According to optB86b-vdW, Nowotny–Juza lithium zinc phosphide has a lattice constant a of 5.716 Å. Experimentally, LiZnP (F-43m) has a = 5.755 Å (MgAgAs type). According to HSE06, orthorhombic Cd5S3Te2 in Imm2, no. 44 (+0.75% equibiaxial strain in (010)) has a lattice constant a of 4.381 Å, a b-axis lattice constant of 21.74 Å, a lattice parameter c of 6.153 Å, a ρ of 5.177 g/cc, an avg. NN distance r_NN of 2.611 Å and a shortest center-to-vertex distance in the Cd coordination polyhedron of 2.545 Å. At the r2SCAN level, monoclinic potassium silver gold arsenide (K3Ag2AuAs2) in C2/m, no. 12 (+2.4% equibiaxial strain in (001)) shows a lattice constant a of 10.80 Å, a b-axis lattice constant of 6.078 Å, a lattice parameter c of 7.911 Å, a ρ of 4.969 g/cc, an avg. NN distance r_NN of 2.881 Å and a shortest center-to-vertex distance in the As coordination polyhedron of 2.512 Å. According to PBEsol, tetragonal Mn-Co-Pt-Ni compound MnCo2PtNi4 in P4/mmm, no. 123 has a lattice constant a of 3.528 Å, a lattice parameter c of 7.217 Å, a ρ of 11.14 g/cc and an avg. NN distance r_NN of 2.492 Å.